Ba2LaZn2TaO8 (No. 123) by r²SCAN => volume 14 Å³/atom
TlIn18Sb5S36 (No. 6) by HSEsol => volume 23 Å³/atom
Ba3TiSn2O9 (No. 164) by AM05 => volume 14 Å³/atom
Y3Rh6Si5 (No. 59) by r²SCAN => volume 17 Å³/atom